Simulation summary

We ran PBE on BaSnTi2O6 (space group Amm2, orthorhombic) and found that its unit cell volume (Z = 2) is 268.1 Å³ and its volume per atom is 13.40 Å³.
We ran rev-vdW-DF2 on Na2O2 (space group P-62m, hexagonal) and found that its cell volume V is 149.5 Å³, its number of formula units Z is 3 and its volume per atom is 12.46 Å³.
We ran r2SCAN on Mg17Ni8Ga9O17 (space group P4/mmm, tetragonal) and found that its unit cell volume (Z = 1) is 526.8 Å³ and its volume per atom is 10.33 Å³.
We ran r²SCAN+rVV10 on TaPt2Al5 (space group I4/mmm, tetragonal) and found that its volume of the conventional unit cell (Z = 2) is 242.9 Å³.
We ran r2SCAN on Ga2AlAs3 (space group Cmc2_1, orthorhombic) and found that its unit cell volume (Z = 4) is 547.1 Å³.
We ran PET-OMat-S (machine-learned potential) on NbSi7C8 (space group P3m1) and found that its volume of the unit cell (16 atoms) is 175.6 Å³.
We ran r²SCAN+D3(BJ) on LiZnCl3 (space group C2/m) and found that its volume of the conventional unit cell is 443.2 Å³ and its number of atoms in the cell is 20.
When Na2AgSb (space group Cmcm, orthorhombic) is calculated with r²SCAN+rVV10, the volume of the unit cell (16 atoms) is 410.9 Å³.
We ran rVV10 on TiP2O6F2 (space group P-3, trigonal) and found that its cell volume V is 144.9 Å³ and its number of atoms in the cell is 11.
We ran PET-OMat-S (machine-learned potential) on Sn3Ge2Si7 (space group Cm, monoclinic) and found that its unit cell volume (24 atoms) is 582.2 Å³.
When Ca3GeO5 (space group P-43m, cubic) is calculated with r²SCAN+rVV10, the volume of the unit cell is 127.8 Å³ and the number of atoms in the cell is 9.
When CdCl2-type NiCl2 (space group R-3m) is calculated with MACE-MPA-0+D3(BJ) (machine-learned potential), the cell volume V (hexagonal axes, Z = 3) is 186.9 Å³.